Simulation summary

CsNaLiSb in R3m / DFT-r2SCAN (remark: doubtful) / hole mass (harmonic mean over directions): 0.557 m_e
Hf2TiSe6 in C2/m / LAK / hole mass (harmonic mean over directions): 0.252 m_e
BaZn2MgSi2O8 in P-3 / mBJ (remark: doubtful) / hole mass (harmonic mean over directions): 5.057 m_e
MgCdZn2Se4 in I-42m / BLYP / hole mass (harmonic mean over directions): 0.288 m_e